Sr-Pd-Ga-Sn compound Sr2Pd4Ga3Sn (space group P-4m2) by DFT-r2SCAN => volume of the unit cell 207.2 Å³, number of formula units Z 1, volume per atom 20.72 Å³